Computed values

According to DFT (r2SCAN), Y₄GePTe₂ [Cmmm, #65] has a computed bandgap of 0.00 eV.
According to DFT (r2SCAN), Sr2GaRhO5 [Cmc21] has a computed bandgap of 1.61 eV.